DFT results

* LaYSiS5 in P21/c: r2SCAN+rVV10 unit-cell volume (32 atoms) 701.1 Å³
* orthorhombic HfZrIn2N4 in Imma: DFT-r2SCAN unit-cell volume (32 atoms) 393.4 Å³
* Ru2Pt3Ag in P4/mmm: DFT-PBEsol unit-cell volume (Z = 1) 88.08 Å³, volume per atom 14.68 Å³
* ZrTi3Nb in C2/m: DFT-r2SCAN unit-cell volume (20 atoms) 374.6 Å³, volume per atom 18.73 Å³
* aluminum arsenide: DFT (LDA) unit-cell volume 177.9 Å³, number of atoms in the cell 8, volume per atom 22.24 Å³
* hexagonal Nb2AlN in P6_3/mmc: r2SCAN+rVV10 unit-cell volume 112.4 Å³, number of formula units Z 2, volume per atom 14.05 Å³
* cubic CoFe in Pm-3m: DFT-PBE unit-cell volume (2 atoms) 22.97 Å³, volume per atom 11.49 Å³
* Ru3CdSiGe in I4/mmm: DFT-PBEsol unit-cell volume (Z = 4) 335.1 Å³
* monoclinic Y2ScInN4 in C2/m: DFT (LDA) unit-cell volume 204.2 Å³, number of formula units Z 2
* Ba3WN4 in Pbca: HSEsol unit-cell volume 1341 Å³, number of formula units Z 8
* orthorhombic CrPt3 in Pmmn: DFT-PBEsol (remark: not the ground state) unit-cell volume 114.5 Å³, number of atoms in the cell 8
* hexagonal diamond Si in P63/mmc: modified Tersoff (force field) unit-cell volume (4 atoms) 80.01 Å³
* orthorhombic LuGa2N3 in Imm2: DFT-HSE06 unit-cell volume 156.4 Å³, number of formula units Z 2
* cubic Ba2DyBiO6 in Fm-3m: DFT-PBEsol unit-cell volume 633.2 Å³, number of atoms in the cell 40
* tetragonal HfTiGa2 in P4/mmm: DFT-r2SCAN unit-cell volume 67.28 Å³, number of formula units Z 1
* B1 strontium oxide: r2SCAN, at 300 K with vibrations unit-cell volume 139.3 Å³, number of formula units Z 4
* hexagonal Y6AlSb2 in P-62m: r2SCAN+rVV10 unit-cell volume (9 atoms) 253.4 Å³
* CaSn2Te3 in Immm: DFT-PBEsol unit-cell volume 377.5 Å³, number of atoms in the cell 12
* orthorhombic SnGeS2 in Pmn2_1: r2SCAN+rVV10 unit-cell volume 181.8 Å³, number of formula units Z 2
* Mg2InPN4 in Pc: DFT-r2SCAN unit-cell volume (Z = 2) 192.0 Å³
* orthorhombic K3AuO2 in Ibam: r2SCAN+D3(BJ) unit-cell volume (24 atoms) 476.6 Å³
* orthorhombic TiIrPtAu in Pmmm: vdW-DF3-opt1 unit-cell volume (Z = 1) 60.67 Å³
* orthorhombic TaZr2TiN2 in Amm2: DFT-PBEsol unit-cell volume (Z = 2) 169.9 Å³, volume per atom 14.16 Å³
* tetragonal Nb3Cr in P4/mmm: r2SCAN-L unit-cell volume 65.75 Å³, number of formula units Z 1
* tetragonal Sr2Zn3Ga4Si in P-4m2: DFT-r2SCAN unit-cell volume (10 atoms) 200.7 Å³
* rhombohedral cobalt(II) titanate in R3c: r2SCAN+U unit-cell volume (hexagonal axes, 30 atoms) 309.0 Å³
* rhombohedral lithium bismuthate in R-3: SevenNet-0 (machine-learned potential) unit-cell volume (hexagonal axes, Z = 6) 391.8 Å³
* rhombohedral MgZnHf2O6 in R3: PET-OMAD-S (machine-learned potential) unit-cell volume (hexagonal axes) 341.2 Å³, number of atoms in the cell 30, volume per atom 11.37 Å³
* IrV2O7 in Pa-3: r2SCAN+rVV10 unit-cell volume (Z = 4) 622.4 Å³
* orthorhombic FeSc2Si2 in Immm: DFT-r2SCAN unit-cell volume 158.9 Å³, number of atoms in the cell 10
* tetragonal Fe4CoNi3 in P4mm: MACE-MPA-0 (machine-learned potential) unit-cell volume (8 atoms) 92.15 Å³
* Be2Zn4S2Te3Se in C2: DFT-PBEsol unit-cell volume 526.4 Å³, number of formula units Z 2